crystal, symmetry, theory, result
CdCu₂SiS₂Se₂, Fmm2, MACE-MPA-0 (machine-learned potential), unit-cell volume 684.2 Å³; number of formula units Z 4; volume per atom 21.38 Å³
PtCu3, Pm-3m, rVV10, unit-cell volume (Z = 1) 52.92 Å³
BeAlSiO₅H, P2₁/c, r2SCAN+D3, unit-cell volume (36 atoms) 308.9 Å³
GaAlSTeSe, P1, PBEsol, unit-cell volume 519.1 Å³; number of atoms in the cell 20
Nb₅Ta, P-3m1, r2SCAN, unit-cell volume 108.2 Å³; number of atoms in the cell 6
Ca26CdO27, Fm-3m, r2SCAN0, unit-cell volume (216 atoms) 2938 Å³
Ti₂Zr₃Ge₃, P6₃/mcm, r2SCAN, unit-cell volume 290.2 Å³; number of atoms in the cell 16
NiMnCuF₆, P4₂nm, PBE+U, unit-cell volume 220.1 Å³; number of atoms in the cell 18; volume per atom 12.23 Å³